Computed values

DFT-r2SCAN gives GdVWO6 (space group Pc) a density of 7.38 g/cm³ and a cohesive energy of 6.56 eV/atom. r2SCAN+rVV10 predicts that ZnBeS2 (space group I-42d, No. 122) has a volume of 16.6 Å³ per atom. DFT-PBEsol predicts that D022 VAl3 (under biaxial strain of +3% in the (001) plane, other dimensions fixed) has a mean Fermi velocity of 2.071 10⁵ m/s, an energy relative to the unstrained cell of 25.19 meV/atom and a mean in-plane stress, positive in tension of 8.662 GPa. an independent-particle absorption spectrum (r2SCAN, shifted to HSE06's gap) predicts that TiO(SO4) (space group Pnma, No. 62) has a birefringence at 589 nm of 0.161, a refractive index at 589 nm of 1.92 and a theoretical height of the onset of absorption above the band gap of 0.02 eV. r2SCAN+rVV10 predicts that LiUO2(BO3) (space group P-1, No. 2) (remark: without LO-TO splitting) has a highest zone-center phonon frequency of 1344 cm⁻¹. DFT-r2SCAN predicts that antifluorite Rb2Te (space group Fm-3m) has a volume of 52.1 Å³ per atom. r2SCAN+rVV10 gives NbCl4 (space group C2/m, No. 12) a theoretical band gap of 1.23 eV. AM05 predicts that rock-salt TiC (space group Fm-3m) has a density of states within about 0.2 eV of the Fermi level of 0.150 states/eV per atom and a mean Fermi velocity of 5.653 10⁵ m/s.